Simulation summary

[GGA-PBEsol] TbOF in #129: unit cell volume (6 atoms) = 70.05 Å³, volume per atom = 11.67 Å³
[r²SCAN] Ag2GeSe2Te in #36: unit cell volume = 663.3 Å³, number of formula units Z = 4
[GGA-PBEsol] Ni2CuGa in P4/mmm: unit cell volume (Z = 1) = 45.00 Å³
[vdW-DF-cx] orthorhombic NbAgO3 in #57: unit cell volume = 483.6 Å³, number of formula units Z = 8
[r2SCAN+rVV10] BiNbO4 in C2/c: unit cell volume = 312.5 Å³, number of atoms in the cell = 24, volume per atom = 13.02 Å³
[optB86b-vdW] PdSe6I2 in P-1: unit cell volume = 252.2 Å³, number of atoms in the cell = 9
[GGA-PBEsol] NbTi2C in #12: unit cell volume (8 atoms) = 111.1 Å³, volume per atom = 13.88 Å³
[r²SCAN] PbMo4Re2Se2S6 in P-1: unit cell volume = 294.9 Å³, number of atoms in the cell = 15
[GGA-PBE] ErMn6Al6 in Immm: unit cell volume = 375.7 Å³, number of formula units Z = 2, volume per atom = 14.45 Å³
[GGA-PBEsol] LiZrIrSn in F-43m: unit cell volume = 264.4 Å³, number of atoms in the cell = 16
[EAM (force field)] Cu2Pt9Ti in #123: unit cell volume (12 atoms) = 173.1 Å³
[rev-vdW-DF2] α-BiB3O6 in #5: unit cell volume = 225.6 Å³, number of atoms in the cell = 20, volume per atom = 11.28 Å³
[HSE06+D3] ZrSnTe4 in Cmc21: unit cell volume (24 atoms) = 697.9 Å³
[r²SCAN] NiPdCl6 in #148 (remark: not the ground state): unit cell volume (hexagonal axes, 24 atoms) = 492.9 Å³
[r²SCAN] ordered ZnS0.25Se0.75 in #156: unit cell volume = 175.6 Å³, number of atoms in the cell = 8, volume per atom = 21.95 Å³
[SevenNet-0 (machine-learned potential)] GeC in #166: unit cell volume (hexagonal axes) = 151.4 Å³, number of formula units Z = 6, volume per atom = 12.61 Å³
[r²SCAN] Mo2(BO3)F3 in R32: unit cell volume (hexagonal axes, 27 atoms) = 303.8 Å³
[PET-OMat-S (machine-learned potential)] Cs2HgI in Cmcm: unit cell volume (16 atoms) = 950.5 Å³
[PET-MAD-S 1.6 (machine-learned potential)] B20 RuGe: unit cell volume (8 atoms) = 115.5 Å³, volume per atom = 14.44 Å³
[GGA-PBEsol] CuLaSi in #194: unit cell volume (Z = 2) = 124.3 Å³
[GGA-PBEsol] Al5Ni2PtCo2 in #99: unit cell volume = 120.5 Å³, number of formula units Z = 1
[r²SCAN] Al4PAs3 in P-43m: unit cell volume = 178.6 Å³, number of formula units Z = 1
[r²SCAN] Mo2Nb2CN3 in #10: unit cell volume = 82.95 Å³, number of formula units Z = 1
[GGA-PBE] CsRbCd8As6 in P2/m: unit cell volume = 459.3 Å³, number of formula units Z = 1
[SevenNet-0 (machine-learned potential)] ZnPt2ScLa in #119: unit cell volume (Z = 2) = 210.1 Å³, volume per atom = 21.01 Å³
[HSE06] RuKF6 in #148: unit cell volume (hexagonal axes) = 540.6 Å³, number of atoms in the cell = 24
[r²SCAN] NiRu2GeSi2 in #123: unit cell volume = 74.28 Å³, number of atoms in the cell = 6
[PET-OMat-S (machine-learned potential)] InFe2Sb in #4: unit cell volume (Z = 2) = 140.6 Å³
[HSEsol] LiNbI2Br4 in P1: unit cell volume = 257.6 Å³, number of formula units Z = 1
[HISS] SnBi12O20 in #197: unit cell volume (Z = 2) = 1067 Å³, volume per atom = 16.17 Å³
[HSE06] KRb2As in #194: unit cell volume (Z = 2) = 329.7 Å³, volume per atom = 41.22 Å³
[MACE-MPA-0 (machine-learned potential)] Zn5FeSc6 in #71: unit cell volume (Z = 2) = 433.9 Å³